FeOF (P21/c) was studied in r2SCAN+U, where its Vzz at the Fe nucleus equals -2.90 ×10²¹ V/m², its (Vxx − Vyy)/Vzz at the Fe site equals 0.49, its Vzz at the O nucleus equals -5.65 ×10²¹ V/m², its (Vxx − Vyy)/Vzz at the O site equals 0.57, its O quadrupolar coupling constant CQ (absolute value) equals 3.50 MHz and its max. NQR freq. (O) equals 0.994 MHz.

Within r2SCAN+rVV10, La2PBr2 (P-3m1) is found to have a Vzz at the La nucleus of 0.18 ×10²¹ V/m², a (Vxx − Vyy)/Vzz at the La site of 0.00, a La quadrupolar coupling constant CQ (absolute value) of 0.911 MHz, a max. NQR freq. (La) of 0.195 MHz, a Vzz at the P nucleus of 0.38 ×10²¹ V/m² and a (Vxx − Vyy)/Vzz at the P site of 0.00.

Within r2SCAN+rVV10, DyCsS2 (P63/mmc) is found to have a Vzz at the Cs nucleus of -18.4 ×10²¹ V/m², a (Vxx − Vyy)/Vzz at the Cs site of 0.00, a Cs quadrupolar coupling constant CQ (absolute value) of 1.53 MHz and a max. NQR freq. (Cs) of 0.327 MHz.

Within r²SCAN, Al2Ac2Ge (Cmcm) is found to have a Vzz at the Ge nucleus of -4.08 ×10²¹ V/m², a (Vxx − Vyy)/Vzz at the Ge site of 0.35, a Ge quadrupolar coupling constant CQ (absolute value) of 19.3 MHz and a max. NQR freq. (Ge) of 3.19 MHz.

Within r²SCAN, AlGaMg4 (Amm2) is found to have a Vzz at the Ga nucleus of 2.09 ×10²¹ V/m², a (Vxx − Vyy)/Vzz at the Ga site of 0.85, a Ga quadrupolar coupling constant CQ (absolute value) of 8.64 MHz, a max. NQR freq. (Ga) of 4.81 MHz, a Vzz at the Al nucleus of -0.76 ×10²¹ V/m² and a (Vxx − Vyy)/Vzz at the Al site of 0.89.

Ge2Se3S (Cm) was studied in r2SCAN+rVV10, where its Vzz at the Ge nucleus equals 1.57 ×10²¹ V/m², its (Vxx − Vyy)/Vzz at the Ge site equals 0.70, its Ge quadrupolar coupling constant CQ (absolute value) equals 7.42 MHz, its max. NQR freq. (Ge) equals 1.19 MHz, its Vzz at the S nucleus equals -16.9 ×10²¹ V/m² and its (Vxx − Vyy)/Vzz at the S site equals 0.61.

Pb3UO6 (Pnma) was studied in r²SCAN, where its Vzz at the U nucleus equals 15.5 ×10²¹ V/m² and its (Vxx − Vyy)/Vzz at the U site equals 0.27.

Within r²SCAN, Os2LaB2 (Fddd) is found to have a Vzz at the La nucleus of 4.71 ×10²¹ V/m², a La quadrupolar coupling constant CQ (absolute value) of 23.5 MHz, a max. NQR freq. (La) of 5.01 MHz, a Vzz at the B nucleus of -1.23 ×10²¹ V/m² and a (Vxx − Vyy)/Vzz at the B site of 0.78.

RhNb2Si2 (C2/m) was studied in r²SCAN, where its Vzz at the Rh nucleus equals 3.82 ×10²¹ V/m² and its (Vxx − Vyy)/Vzz at the Rh site equals 0.46.

Within r2SCAN+rVV10, YbEuI4 (P2/m) is found to have a Vzz at the Eu nucleus of -1.86 ×10²¹ V/m², a (Vxx − Vyy)/Vzz at the Eu site of 0.46, a Eu quadrupolar coupling constant CQ (absolute value) of 40.7 MHz and a max. NQR freq. (Eu) of 11.8 MHz.

GaZn2PtRh4 (P4/mmm) was studied in r²SCAN, where its Vzz at the Rh nucleus equals 1.48 ×10²¹ V/m², its Vzz at the Ga nucleus equals -0.62 ×10²¹ V/m², its (Vxx − Vyy)/Vzz at the Ga site equals 0.00, its Ga quadrupolar coupling constant CQ (absolute value) equals 2.58 MHz and its max. NQR freq. (Ga) equals 1.29 MHz.

BaBiO(AsO4) (P-1) was studied in r²SCAN, where its Vzz at the Ba nucleus equals 6.93 ×10²¹ V/m², its (Vxx − Vyy)/Vzz at the Ba site equals 0.59, its Ba quadrupolar coupling constant CQ (absolute value) equals 39.5 MHz, its max. NQR freq. (Ba) equals 20.9 MHz, its Vzz at the Bi nucleus equals -82.4 ×10²¹ V/m² and its (Vxx − Vyy)/Vzz at the Bi site equals 0.41.

Ac2AuAs2O (C2/m) was studied in r²SCAN, where its Vzz at the O nucleus equals 0.49 ×10²¹ V/m², its (Vxx − Vyy)/Vzz at the O site equals 0.51, its O quadrupolar coupling constant CQ (absolute value) equals 0.304 MHz and its max. NQR freq. (O) equals 0.087 MHz.

Within r2SCAN+U, jarosite-type NaV3S2O14H6 is found to have a Vzz at the Na nucleus of -0.51 ×10²¹ V/m², a (Vxx − Vyy)/Vzz at the Na site of 0.00, a Na quadrupolar coupling constant CQ (absolute value) of 1.28 MHz, a max. NQR freq. (Na) of 0.642 MHz, a Vzz at the V nucleus of 5.66 ×10²¹ V/m² and a (Vxx − Vyy)/Vzz at the V site of 0.60.

NaKS (Pnma) was studied in r²SCAN, where its Vzz at the K nucleus equals 1.29 ×10²¹ V/m², its (Vxx − Vyy)/Vzz at the K site equals 0.23, its K quadrupolar coupling constant CQ (absolute value) equals 1.88 MHz, its max. NQR freq. (K) equals 0.947 MHz, its Vzz at the Na nucleus equals 0.24 ×10²¹ V/m² and its (Vxx − Vyy)/Vzz at the Na site equals 0.02.

TlLiRbCl3 (P21/m) was studied in r2SCAN+rVV10, where its Vzz at the Rb nucleus equals -2.21 ×10²¹ V/m², its (Vxx − Vyy)/Vzz at the Rb site equals 0.40, its Rb quadrupolar coupling constant CQ (absolute value) equals 7.12 MHz, its max. NQR freq. (Rb) equals 3.65 MHz, its Vzz at the Li nucleus equals 0.068 ×10²¹ V/m² and its (Vxx − Vyy)/Vzz at the Li site equals 0.70.

Within r2SCAN+rVV10, C19H11BrN2O3 (P-1) is found to have a Vzz at the Br nucleus of 72.9 ×10²¹ V/m², a (Vxx − Vyy)/Vzz at the Br site of 0.09, a Br quadrupolar coupling constant CQ (absolute value) of 544 MHz and a max. NQR freq. (Br) of 272 MHz.

Within r²SCAN, AuSrBa (Pbca) is found to have a Vzz at the Ba nucleus of 4.76 ×10²¹ V/m², a (Vxx − Vyy)/Vzz at the Ba site of 0.23, a Ba quadrupolar coupling constant CQ (absolute value) of 27.1 MHz, a max. NQR freq. (Ba) of 13.7 MHz, a Vzz at the Sr nucleus of 4.81 ×10²¹ V/m² and a (Vxx − Vyy)/Vzz at the Sr site of 0.25.

WURbO6 (Imma) was studied in r2SCAN+U, where its Vzz at the Rb nucleus equals -0.34 ×10²¹ V/m², its (Vxx − Vyy)/Vzz at the Rb site equals 0.22, its Rb quadrupolar coupling constant CQ (absolute value) equals 1.11 MHz, its max. NQR freq. (Rb) equals 0.560 MHz, its Vzz at the W nucleus equals 9.24 ×10²¹ V/m² and its (Vxx − Vyy)/Vzz at the W site equals 0.25.

CsTl2C2O6 (P-1) was studied in r²SCAN, where its Vzz at the Cs nucleus equals -7.66 ×10²¹ V/m², its (Vxx − Vyy)/Vzz at the Cs site equals 0.77, its Cs quadrupolar coupling constant CQ (absolute value) equals 0.636 MHz, its max. NQR freq. (Cs) equals 0.128 MHz, its Vzz at the Tl nucleus equals 16.7 ×10²¹ V/m² and its (Vxx − Vyy)/Vzz at the Tl site equals 0.89.

Within r2SCAN+rVV10, LiBBr4 (P-42c) is found to have a Vzz at the Li nucleus of 0.014 ×10²¹ V/m², a (Vxx − Vyy)/Vzz at the Li site of 0.00, a Li quadrupolar coupling constant CQ (absolute value) of 0.013 MHz, a max. NQR freq. (Li) of 0.007 MHz, a Vzz at the B nucleus of 0.018 ×10²¹ V/m² and a (Vxx − Vyy)/Vzz at the B site of 0.52.

RhTi2Zr (Immm) was studied in r²SCAN, where its Vzz at the Zr nucleus equals -3.42 ×10²¹ V/m², its (Vxx − Vyy)/Vzz at the Zr site equals 1, its Zr quadrupolar coupling constant CQ (absolute value) equals 14.5 MHz, its max. NQR freq. (Zr) equals 3.85 MHz, its Vzz at the Ti nucleus equals -2.18 ×10²¹ V/m² and its (Vxx − Vyy)/Vzz at the Ti site equals 0.88.

ZnSb2O6 (P42/mnm) was studied in r²SCAN, where its Vzz at the Zn nucleus equals 1.94 ×10²¹ V/m², its (Vxx − Vyy)/Vzz at the Zn site equals 0.49, its Zn quadrupolar coupling constant CQ (absolute value) equals 5.72 MHz, its max. NQR freq. (Zn) equals 1.65 MHz, its Vzz at the Sb nucleus equals -4.28 ×10²¹ V/m² and its (Vxx − Vyy)/Vzz at the Sb site equals 0.14.

SrRuIrAs2 (I-4m2) was studied in r²SCAN, where its Vzz at the Sr nucleus equals -3.63 ×10²¹ V/m², its (Vxx − Vyy)/Vzz at the Sr site equals 0.00, its Sr quadrupolar coupling constant CQ (absolute value) equals 26.8 MHz, its max. NQR freq. (Sr) equals 4.46 MHz and its (Vxx − Vyy)/Vzz at the Ru site equals 0.00.